First-principles data

trigonal CuRh<sub>5</sub> [P-3m1] by optPBE-vdW → volume of the conventional unit cell 83.58 Å³, number of atoms in the cell 6, volume per atom 13.93 Å³
cubic BLi<sub>2</sub>Pd<sub>3</sub> [P4<sub>3</sub>32] by vdW-DF2 → unit cell volume (Z = 4) 341.5 Å³
rhombohedral B<sub>2</sub>MnO<sub>6</sub>Si [R-3] by r2SCAN+U → unit cell volume (hexagonal axes) 260.1 Å³, number of formula units Z 3, volume per atom 8.670 Å³
tetragonal CrRuTaZr [P4mm] by r²SCAN → unit cell volume (4 atoms) 64.69 Å³